r2SCAN gives Cs3(NH3)4F3 (I-43d) a high-frequency dielectric constant ε∞ of 2.33, an ionic dielectric constant of 4.38, a real part of the refractive index of 1.53, a birefringence of 0.000, a reflectance in the transparent region below the gap of 0.044 and an optical polarizability of 19.9 Å³ per formula unit.
DSH gives Mg4SSe3 (Pm-3m) (+0.8% uniaxial strain along [110]) a computed Eg^dir of 3.027 eV.
PBEsol gives Ti3C2Cl (P-3m1) a modulus of rigidity (G) of 60 GPa and a tensile modulus of 160 GPa.
Boltzmann equation in r2SCAN+U predicts that ErCrTeO6 (P-31c) (remark: without scattering by spins) has a κL,max/κL,min at 300 K from the r²SCAN+U phonon BTE of 1.19, a lattice thermal conductivity κl along the lowest-conductivity direction, calculated with r²SCAN+U at 300 K of 11.1 W/(m·K) and a Tr(κph)/3 at 300 K from the phonon Boltzmann equation at the r2SCAN+U level of 12.54 W/(m·K).